{"formula": "Fd-3m ZnAl2O4(110) on Cmc21 ZrGeTe4(010)", "xc": "r²SCAN+rVV10 with HSE06 band edges", "valence band discontinuity ΔEv (positive if higher in ZnAl₂O₄) [eV]": -2.82, "conduction band discontinuity ΔEc (positive if higher in ZnAl₂O₄) [eV]": 2.58}
{"formula": "Lu₂O₃ (110) (Ia3̄) deposited on Dy₂O₃ (110) (Ia3̄)", "xc": "r²SCAN+rVV10 with HSE06 band edges", "remark": "4f levels left out", "valence band discontinuity ΔEv (positive if higher in Lu₂O₃) [eV]": 0.07, "conduction band discontinuity ΔEc (positive if higher in Lu₂O₃) [eV]": 0.30}
{"formula": "CuInTe₂ (110) (I4̄2d) deposited on AgI (110) (F4̄3m)", "xc": "r²SCAN+rVV10", "remark": "not checked against measurements", "valence band discontinuity ΔEv (positive if higher in CuInTe₂) [eV]": 0.80, "conduction band discontinuity ΔEc (positive if higher in CuInTe₂) [eV]": -0.46}
{"formula": "Ge (100) (Fd3̄m) deposited on BaCu₂O₂ (001) (I4₁/amd)", "xc": "r²SCAN+rVV10 with HSE06 band edges", "valence band discontinuity ΔEv (positive if higher in Ge) [eV]": 1.63, "conduction band discontinuity ΔEc (positive if higher in Ge) [eV]": -0.285}
{"formula": "InSb (110) (F4̄3m) deposited on CdTe (110) (F4̄3m)", "xc": "r²SCAN+rVV10 with HSE06 band edges", "valence band discontinuity ΔEv (positive if higher in InSb) [eV]": 0.74, "conduction band discontinuity ΔEc (positive if higher in InSb) [eV]": -0.47, "expt.": "the interface of InSb with CdTe: valence band offset = 0.87 eV (InSb's edge is the higher)"}
{"formula": "Ga₂O₃ (100) (C2/m) deposited on InPS₄ (100) (I4̄)", "xc": "r²SCAN+rVV10 with HSE06 band edges", "valence band discontinuity ΔEv (positive if higher in Ga₂O₃) [eV]": -0.466, "conduction band discontinuity ΔEc (positive if higher in Ga₂O₃) [eV]": 0.236}
{"formula": "KMgF₃ (100) (Pm3̄m) deposited on AgAuF₄ (100) (I4/mcm)", "xc": "r²SCAN+rVV10 with HSE06 band edges", "valence band discontinuity ΔEv (positive if higher in KMgF₃) [eV]": -1.99, "conduction band discontinuity ΔEc (positive if higher in KMgF₃) [eV]": 5.50}
{"formula": "P-4m2 AlInAs2(001) [zincblende (100)] on F-43m CuI(100), fit 2", "xc": "r²SCAN+rVV10", "remark": "not checked against measurements", "valence band discontinuity ΔEv (positive if higher in AlInAs₂) [eV]": -0.07, "conduction band discontinuity ΔEc (positive if higher in AlInAs₂) [eV]": -0.47}
{"formula": "GaAs (111)B (F4̄3m) deposited on InSe (0001) (P6₃/mmc)", "xc": "r²SCAN+rVV10 with HSE06 band edges", "valence band discontinuity ΔEv (positive if higher in GaAs) [eV]": 1.36, "conduction band discontinuity ΔEc (positive if higher in GaAs) [eV]": 1.55}
{"formula": "Na₃AgO₂ (110) (Ibam) deposited on CdS (110) (F4̄3m)", "xc": "r²SCAN+rVV10 with HSE06 band edges", "valence band discontinuity ΔEv (positive if higher in Na₃AgO₂) [eV]": 1.03, "conduction band discontinuity ΔEc (positive if higher in Na₃AgO₂) [eV]": 1.21}
{"formula": "AlP (110) (F4̄3m) deposited on B₆P (011̄2) (R3̄m)", "xc": "r²SCAN+rVV10 with HSE06 band edges", "valence band discontinuity ΔEv (positive if higher in AlP) [eV]": 0.59, "conduction band discontinuity ΔEc (positive if higher in AlP) [eV]": -0.34}
{"formula": "Rb₂Se (110) (Fm3̄m) deposited on BiInO₃ (100) (Pna2₁)", "xc": "r²SCAN+rVV10 with HSE06 band edges", "valence band discontinuity ΔEv (positive if higher in Rb₂Se) [eV]": 0.57}
{"formula": "ZnSe (110) (F4̄3m) deposited on InGaP₂ (112) (P4̄m2) [zincblende (110)], lattice match 2", "xc": "r²SCAN+rVV10", "remark": "not checked against measurements", "valence band discontinuity ΔEv (positive if higher in ZnSe) [eV]": -0.46, "conduction band discontinuity ΔEc (positive if higher in ZnSe) [eV]": -0.07}
{"formula": "Ar (110) (Fm3̄m) deposited on Gd₂O₃ (110) (Ia3̄)", "xc": "r²SCAN+rVV10 with HSE06 band edges", "remark": "4f levels left out", "valence band discontinuity ΔEv (positive if higher in Ar) [eV]": -5.54, "conduction band discontinuity ΔEc (positive if higher in Ar) [eV]": -0.52}
{"formula": "KMgF₃ (100) (Pm3̄m) deposited on Zn₂SnO₄ (001) (Imma) [spinel (100)]", "xc": "r²SCAN+rVV10 with HSE06 band edges", "valence band discontinuity ΔEv (positive if higher in KMgF₃) [eV]": -2.84, "conduction band discontinuity ΔEc (positive if higher in KMgF₃) [eV]": 4.15}
{"formula": "P42/mnm SnO2(110) on Fm-3m CdO(100)", "xc": "r²SCAN+rVV10 with HSE06 band edges", "valence band discontinuity ΔEv (positive if higher in SnO₂) [eV]": -0.03, "conduction band discontinuity ΔEc (positive if higher in SnO₂) [eV]": 1.95}
{"formula": "ZnSnAs₂ (110) (I4̄2d) deposited on AgInSe₂ (110) (I4̄2d)", "xc": "r²SCAN+rVV10 with dielectric-dependent hybrid r²SCAN band edges", "remark": "not checked against measurements", "valence band discontinuity ΔEv (positive if higher in ZnSnAs₂) [eV]": 0.61, "conduction band discontinuity ΔEc (positive if higher in ZnSnAs₂) [eV]": 0.19}
{"formula": "Pnma BiCuS2(100) on C2/c Bi2Ti4O11(100)", "xc": "r²SCAN+rVV10 with HSE06 band edges", "valence band discontinuity ΔEv (positive if higher in BiCuS₂) [eV]": 2.22}
{"formula": "CdTe (110) (F4̄3m) deposited on Na₃Sb (0001) (P6₃/mmc)", "xc": "r²SCAN+rVV10 with HSE06 band edges", "valence band discontinuity ΔEv (positive if higher in CdTe) [eV]": -0.79, "conduction band discontinuity ΔEc (positive if higher in CdTe) [eV]": -0.38}
{"formula": "NdRhO₃ (100) (Pnma) deposited on MgF₂ (100) (P4₂/mnm)", "xc": "r²SCAN+rVV10 with HSE06 band edges", "remark": "4f levels left out", "valence band discontinuity ΔEv (positive if higher in NdRhO₃) [eV]": 3.93, "conduction band discontinuity ΔEc (positive if higher in NdRhO₃) [eV]": -3.44}
{"formula": "Fm-3m CaSe(100) on P-62m CaAgP(10-10)", "xc": "r²SCAN+rVV10 with HSE06 band edges", "valence band discontinuity ΔEv (positive if higher in CaSe) [eV]": -2.23, "conduction band discontinuity ΔEc (positive if higher in CaSe) [eV]": 0.479}
{"formula": "GaBO₃ (101̄4) (R3̄c) deposited on SrGeO₃ (101̄) (C2/c)", "xc": "r²SCAN+rVV10 with HSE06 band edges", "valence band discontinuity ΔEv (positive if higher in GaBO₃) [eV]": -0.85, "conduction band discontinuity ΔEc (positive if higher in GaBO₃) [eV]": 0.19}
{"formula": "BaAu₂O₄ (112) (I4₁/a) deposited on CdTe (110) (F4̄3m)", "xc": "r²SCAN+rVV10 with HSE06 band edges", "valence band discontinuity ΔEv (positive if higher in BaAu₂O₄) [eV]": -1.74, "conduction band discontinuity ΔEc (positive if higher in BaAu₂O₄) [eV]": -0.0241}
{"formula": "MgBr₂ (0001) (P3̄m1) deposited on CaO (100) (Fm3̄m)", "xc": "r²SCAN+rVV10 with HSE06 band edges", "valence band discontinuity ΔEv (positive if higher in MgBr₂) [eV]": -2.97, "conduction band discontinuity ΔEc (positive if higher in MgBr₂) [eV]": -2.82}